DFT results

With HSE06, we obtain for electrons in the conduction band of lithium neodymium germanide LiNdGe (P-62m, No. 189) a max. power factor/τ (T = 300 K) of 5.7 ×10¹⁰ W/(m K² s), a max. power factor/τ (T = 600 K) of 10 ×10¹⁰ W/(m K² s) and a max. power factor/τ (T = 900 K) of 14 ×10¹⁰ W/(m K² s).

With r2SCAN+rVV10, we obtain for the potassium praseodymium bromide K₂PrBr₅ (Pnma, No. 62) a K root mean square displacement (1D RMSD) at 298 K of 0.165 Å, a Pr root mean square displacement (1D RMSD) at 298 K of 0.118 Å and a Br root mean square displacement (1D RMSD) at 298 K of 0.144 Å.

With r2SCAN, we obtain for a (001) slab of scandium silicide Sc₁₁Si₁₀ (I4/mmm, No. 139) (outermost layer 4 Sc, subsurface Si) a work function φ of 3.16 eV.

Calculations on cubic rubidium tetrahydroborate (F-43m, No. 216) with r2SCAN yield a distance to the convex hull of 0.0 meV per atom, a cohesive energy per atom of 3.16 eV atom⁻¹ and a theoretical density of 2.00 g/cc. Experimentally, RbBH4 (cubic, Fm-3m) has a density of 1.92 g/cm³.

Calculations on the lanthanum ruthenium antimonide LaRu₂Sb₂ (P4/nmm, No. 129) with r2SCAN yield a ⟨q_Bader⟩(La) of 1.58 e, a ⟨q_Bader⟩(Ru) of -0.75 e and a ⟨q_Bader⟩(Sb) of -0.04 e.

Calculations on chalcopyrite zinc germanium nitride with DD-r2SCANH with spin-orbit coupling yield a calculated E_gap of 3.41 eV. Measurements on ZnGeN2 (Pna21) find a band gap of 3.3 eV (approximate value).

Calculations on Au2SbS2 (C2/m) with r2SCAN + SOC (remark: The undoped crystal's own electrons and holes change the coefficient by 10 μV/K or more up to 10¹⁸ per cm³ at 600 K and up to 10¹⁹ at 900 K, and the second set's often at heavier doping and lower temperature too. Those values, of which some even have their sign reversed, hang on the gap, and on giving electrons and holes the same relaxation time. r2SCAN usually makes a gap too narrow. HSE06 gives these bands a gap of 1.18 eV) yield a thermopower S (undoped, T = 600 K) of -440 μV K⁻¹ and a thermopower S (undoped, T = 900 K) of -326 μV K⁻¹.

With r2SCAN, we obtain for NdNiP (P63/mmc) (remark: metallic, and in good metals electrons carry most of the heat) a carrier thermal conductivity at room temperature according to the Wiedemann–Franz law of 15 W/m-K, a bulk-to-shear modulus ratio of 2.11, a v_l of 5.31 km/s, a shear-wave speed c_s of 2.86 km/s, an average acoustic velocity of 3.19 km/s, a Θ_D of 361 K and a minimal lattice thermal conductivity (k_min) of 0.88 W/m-K.